According to HSE06, the (101) surface plane of tetragonal Ba₉In₄ in I4/m, No. 87 (16.2 Å thick layer) has an electronic density of states near the Fermi level (within about 0.2 eV) of 0.885 states/eV per atom.
At the r²SCAN level, orthorhombic NaCa₂Ga₄ in Immm, No. 71 (-2.25% equibiaxial strain in (100), other strain components zero) shows an electronic density of states near the Fermi level (within about 0.2 eV) of 0.373 states/eV per atom and a ⟨σ∥⟩ (tension positive) of -3.058 GPa.
According to r²SCAN, MgVCl6 in R-3 (on the lattice of MgCrCl6) (remark: doubtful: the run may have ended in a false, metastable or unconverged electronic or spin state) has an electronic density of states near the Fermi level (within about 0.2 eV) of 0.539 states/eV per atom.
At the MS2 level, Hf3Pt2NiAl3 in P-62m (+2.4% uniaxial strain along [0001]) shows an electronic density of states near the Fermi level (within about 0.2 eV) of 0.394 states/eV per atom.